DFT results

compound  symmetry  method  remark  magnetic moment [μB per formula unit]
Ra2S  P-3m1, trigonal  r2SCAN+D4  -  0.00
Cs3NiF6  P-1  r²SCAN  another spin order may be lower  3.0
PtSb32O47  P1, triclinic  r2SCANh  -  0.00
NaMoSi2O6  P-1, triclinic  HSE06  -  0.00
TiO(SO4)  P4/n  r2SCAN+U  -  0.00
Li2PuO4  Pnma, orthorhombic  r2SCAN+U  -  2.00
CsCuF4  I4/mcm  r²SCAN  -  0.00
SrCrF6  R-3m  GGA-PBEsol  another spin order may be lower  2.0
Na2AgF6  P2_1/c, monoclinic  r²SCAN  -  0.00
MnGaICl4  C2/m, monoclinic  r2SCAN+U+rVV10  -  0.00
Nd7ThB48  I4/mmm, tetragonal  r²SCAN  4f moments left out  0.00
CsRb2OCl  I4/mcm, tetragonal  HSE06  -  0.00
FeCo3  P6_3/mmc, hexagonal  GGA-PBEsol  -  7.12
C2N4S2  C2/m, monoclinic  r2SCAN+D4  -  0.00
ThAlCN  P4/nmm, tetragonal  r2SCAN+rVV10  -  0.00
LiCu2F4  Fd-3m, cubic  GGA-PBEsol  another spin order may be lower  1.00
TiMo2N4  C2/m, monoclinic  r²SCAN  -  0.00
Cs4PbSBr4  Pmm2  r2SCAN+rVV10  -  0.00
Ta6CN2  P312  r²SCAN  -  0.00
gamma-manganese(IV) oxide  C2/m, monoclinic  r2SCAN+U  -  1.00
Li2MgSi  P-43m, cubic  r²SCAN  -  0.00
AuVF6  P2/m  r2SCAN+U  -  0.00
TiTa5C5  C2/m, monoclinic  r²SCAN  -  0.00
CoGeS4  P1, triclinic  r2SCAN+rVV10  the magnetic order is undecided  0.20